DFT results

| Crystal | Symmetry | Method | Conventional cell volume [Å³] | Number of atoms in the cell | Volume per atom [Å³] |
|---|---|---|---|---|---|
| tetragonal SnRh4Ba2Sb3 | P-4m2, No. 115 | r²SCAN | 231.7 | 10 | 23.17 |